DFT results

At the MACE-MPA-0 (machine-learned potential) level, Fe3Mn3Sn2 (space group No. 187) shows a cell volume V (Z = 1) of 115.0 Å³.

According to r²SCAN, Cd2SSe (space group No. 12) has a conventional cell volume of 346.3 Å³, a number of formula units Z of 4 and a volume per atom of 21.64 Å³.

At the HSE level, Cs3RbSr4Sb4 (space group I4mm) shows a unit-cell volume of 1149 Å³, a number of formula units Z of 2 and a volume per atom of 47.89 Å³.

According to r²SCAN+rVV10, AgPrSb2 (space group No. 129) has a unit cell volume (Z = 2) of 206.1 Å³ and a volume per atom of 25.76 Å³.

According to WC, Ta2Mo2CN (space group P-3m1) has a unit-cell volume of 77.57 Å³ and a number of formula units Z of 1.

According to r²SCAN, Ge2LuRu2 (space group No. 139) has a unit cell volume (10 atoms) of 172.5 Å³.

According to rev-vdW-DF2, BrS4ThY (space group No. 25) has a volume of the unit cell (Z = 1) of 199.0 Å³.

According to r²SCAN+U, LaNiInRuO6 (space group R3) has a unit-cell volume (hexagonal axes, Z = 3) of 359.1 Å³ and a volume per atom of 11.97 Å³.

At the r²SCAN level, HgSe (space group No. 194) shows a cell volume V of 117.8 Å³ and a number of atoms in the cell of 4.

At the PET-OMat-S (machine-learned potential) level, CsMg4SbAs2 (space group P4/mmm) shows a conventional cell volume of 237.0 Å³, a number of atoms in the cell of 8 and a volume per atom of 29.62 Å³.

At the r²SCAN level, CsScTe2 (space group No. 63) shows a unit cell volume (Z = 4) of 580.7 Å³.

According to r²SCAN, LaFeCoC2 (space group I-4m2) has a cell volume (Z = 2) of 121.6 Å³ and a volume per atom of 12.16 Å³.

According to r²SCAN, In2Pd2Zn (space group No. 71) has a unit cell volume of 180.9 Å³, a number of atoms in the cell of 10 and a volume per atom of 18.09 Å³.

According to GFN1-xTB (tight binding), Al3As4Ga5P4 (space group No. 8) has a unit-cell volume of 718.8 Å³ and a number of formula units Z of 2.

According to LAK, InAl3As3Sb (space group P3m1) has a unit cell volume of 214.7 Å³ and a number of atoms in the cell of 8.

According to r²SCAN+U, Cs2AgCeI6 (space group Fm-3m) has a volume of the conventional unit cell of 1857 Å³ and a number of atoms in the cell of 40.

According to r²SCAN, Ta6SnGe (space group Pm-3) has a unit cell volume of 142.5 Å³ and a number of atoms in the cell of 8.

According to r²SCAN, Ca3Ru4Si4 (space group I-43m) has a conventional cell volume (Z = 2) of 406.3 Å³.

According to r²SCAN, Ga2Hf3Sb (space group No. 57) has a unit cell volume of 458.4 Å³ and a number of atoms in the cell of 24.

At the PET-OMAD-S (machine-learned potential) level, Al4Ca2S5Se3 (space group No. 1) shows a cell volume of 314.6 Å³, a number of formula units Z of 1 and a volume per atom of 22.47 Å³.

According to r²SCAN, HfLi6MgO6 (space group No. 146) has a volume of the conventional unit cell (hexagonal axes) of 396.9 Å³, a number of atoms in the cell of 42 and a volume per atom of 9.450 Å³.

At the PET-OMat-S (machine-learned potential) level, HfNiPdSn (space group F-43m) shows a volume of the unit cell (16 atoms) of 268.5 Å³.

At the LC-ωPBE level, ordered InP0.8Sb0.2 (space group No. 119) shows a cell volume of 519.2 Å³ and a number of atoms in the cell of 20.

At the SevenNet-l3i5 (machine-learned potential) level, CoSi3Ta8 (space group No. 89) shows a conventional cell volume (Z = 1) of 195.0 Å³ and a volume per atom of 16.25 Å³.

At the r²SCAN level, AuCl2K (space group No. 12) shows a conventional cell volume (8 atoms) of 299.8 Å³.

According to GGA-PBE, V4B3C2 (space group Cmcm) has a volume of the conventional unit cell of 311.4 Å³ and a number of atoms in the cell of 36.

According to GGA-PBE, MoPt2Si3 (space group No. 26) has a unit cell volume of 179.5 Å³ and a number of formula units Z of 2.

According to LAK, Ru2AgCu5 (space group P3m1) has a volume of the conventional unit cell (8 atoms) of 110.1 Å³.

At the r²SCAN+rVV10 level, Ag3CsK2P2 (space group No. 166) shows a unit-cell volume (hexagonal axes) of 645.8 Å³ and a number of formula units Z of 3.

At the GGA-PBE level, N2TiVW2 (space group No. 44) shows a unit cell volume (12 atoms) of 140.1 Å³.

According to r²SCAN+U, Fe3O4Zn (space group No. 131) has a unit-cell volume (16 atoms) of 194.1 Å³.

At the MACE-MPA-0 (machine-learned potential) level, anatase HfO2 shows a conventional cell volume of 171.0 Å³, a number of formula units Z of 4 and a volume per atom of 14.25 Å³.